First-principles data

- YAgSe2 (yttrium silver selenide) in P3m1: r2SCAN meta-GGA volume 26 Å³ per atom
- Mg2ZnAs2 (magnesium zinc arsenide) in P3m1: r2SCAN meta-GGA volume 20 Å³ per atom